Simulation summary

Compound & Space group & System & Functional & Result & observed \\
\hline
AlNb$_{2}$C MAX phase & - & - & r2SCAN & heat capacity at constant pressure at 300 K 82.4 J/(mol K); specific heat at 300 K 0.367 J/(g K); electrons part of heat capacity 1.2 J/(mol K) & heat capacity = 86 J/(mol K) (ceramic, 298 K) \\
monoclinic CuMnO$_{2}$ (copper manganese oxide) & C2/m & - & r2SCAN+U & vibrational entropy (50 K) 7.6 J/(mol K); vibrational entropy (100 K) 24.8 J/(mol K); vibrational entropy (200 K) 58.4 J/(mol K); vibrational entropy (298 K) 86.4 J/(mol K); vibrational entropy (600 K) 146.8 J/(mol K); vibrational entropy (1000 K) 195.6 J/(mol K) & - \\
monoclinic Y$_{2}$CoTiO$_{6}$ (yttrium cobalt titanium oxide) & P2$_{1}$/c & - & r2SCAN+U & vibrational entropy (50 K) 9 J/(mol K); vibrational entropy (100 K) 42 J/(mol K); vibrational entropy (200 K) 121 J/(mol K); vibrational entropy (298 K) 192 J/(mol K); vibrational entropy (600 K) 344 J/(mol K); vibrational entropy (1000 K) 467 J/(mol K) & - \\
orthorhombic WFe$_{14}$Ge (tungsten iron germanide) & Cmmm & - & r2SCAN & energy above hull 62 meV/atom; cohesive energy 4.79 eV/atom; states at Fermi level 0.59 per eV per atom; unenhanced Sommerfeld coefficient 22.2 mJ/(mol K²); density 8.95 g/cm³; formation energy with spin-orbit coupling 0.030 eV/atom & - \\
orthorhombic Sc$_{2}$P (scandium phosphide) & Pnma & - & r2SCAN & energy above hull 56 meV/atom; cohesive energy 4.95 eV/atom; states at Fermi level 0.67 per eV per atom; unenhanced Sommerfeld coefficient 4.74 mJ/(mol K²); density 3.59 g/cm³ & - \\
Pd5ZnAl2 & Pbam & - & r2SCAN & energy above hull 21 meV/atom; cohesive energy 4.39 eV/atom; states at Fermi level 0.22 per eV per atom; unenhanced Sommerfeld coefficient 4.08 mJ/(mol K²); density 9.50 g/cm³ & - \\
trigonal magnesium fluorosulfate (MgS2O6F2) & P$\bar{3}$ & - & r2SCAN+rVV10 & vibrational entropy (50 K) 19 J/(mol K); vibrational entropy (100 K) 59 J/(mol K); vibrational entropy (200 K) 135 J/(mol K); vibrational entropy (298 K) 198 J/(mol K); vibrational entropy (600 K) 342 J/(mol K); vibrational entropy (1000 K) 468 J/(mol K) & - \\
orthorhombic VIr intermetallic & Cmmm & - & r2SCAN & energy above hull 27 meV/atom; cohesive energy 6.48 eV/atom; states at Fermi level 0.55 per eV per atom; unenhanced Sommerfeld coefficient 2.60 mJ/(mol K²); density 14.73 g/cm³; formation energy with spin-orbit coupling -0.577 eV/atom & - \\
hexagonal Lu$_{3}$NiGa$_{2}$In$_{3}$ intermetallic & P$\bar{6}$2m & - & PBEsol+DMFT & electronic heat capacity coefficient γ 6.192 mJ/(mol K²) & - \\
tetragonal Ag$_{4}$Zn$_{3}$Al intermetallic & P4/mmm & - & r2SCAN & energy above hull 31 meV/atom; cohesive energy 2.46 eV/atom; states at Fermi level 0.22 per eV per atom; unenhanced Sommerfeld coefficient 4.08 mJ/(mol K²); density 8.67 g/cm³ & - \\
TiAgIn & C2/m & (100) surface, 14.3 Å film & PBEsol+DMFT & electronic heat capacity coefficient γ 14.358 mJ/(mol K²) & - \\
orthorhombic Fe$_{14}$GaGe (iron gallium germanide) & Cmmm & - & r2SCAN & energy above hull 28 meV/atom; cohesive energy 4.54 eV/atom; states at Fermi level 0.53 per eV per atom; unenhanced Sommerfeld coefficient 20.0 mJ/(mol K²); density 8.02 g/cm³ & - \\
orthorhombic Sc$_{6}$Pb$_{5}$ intermetallic & Ibam & - & r2SCAN & energy above hull 0.0 meV/atom; cohesive energy 4.04 eV/atom; states at Fermi level 0.62 per eV per atom; unenhanced Sommerfeld coefficient 16.1 mJ/(mol K²); density 8.03 g/cm³; formation energy with spin-orbit coupling -0.590 eV/atom & - \\
hexagonal HfZr$_{2}$Zn$_{6}$ intermetallic & P6/mmm & - & r2SCAN & energy above hull 19 meV/atom; cohesive energy 3.28 eV/atom; states at Fermi level 0.66 per eV per atom; unenhanced Sommerfeld coefficient 13.95 mJ/(mol K²); density 8.25 g/cm³; formation energy with spin-orbit coupling -0.326 eV/atom & - \\
hexagonal Sc$_{3}$NiPd$_{2}$Ga$_{3}$ intermetallic & P$\bar{6}$2m & - & r2SCAN & energy above hull 0.0 meV/atom; cohesive energy 4.54 eV/atom; states at Fermi level 0.87 per eV per atom; unenhanced Sommerfeld coefficient 18.54 mJ/(mol K²); density 6.86 g/cm³ & - \\
BaLu2O4 & Cmcm & - & r2SCAN & isochoric heat capacity (50 K) 33.6 J/(mol K); isochoric heat capacity (100 K) 74.2 J/(mol K); isochoric heat capacity (200 K) 126.0 J/(mol K); isochoric heat capacity (298 K) 147.7 J/(mol K); isochoric heat capacity (600 K) 167.3 J/(mol K); isochoric heat capacity (1000 K) 171.5 J/(mol K) & - \\